DFT results

| compound | symmetry | case | method | remark | result |
|---|---|---|---|---|---|
| BaHAt | P4/nmm | neutral Vac(H) center, 24-site supercell, all Δμ = 0 relative to the elemental phases | hybrid DFT (HSE06) | doubtful: it includes the strain energy of another functional's geometry | ΔE_f 1.1 eV |
| InNiLa3 | C2/m | - | DFT (r2SCAN) | - | minimum lanthanum–nickel bond distance d_min 2.68 angstrom; shortest In–In bond length 2.92 angstrom; minimum lanthanum–indium bond distance d_min 3.26 angstrom |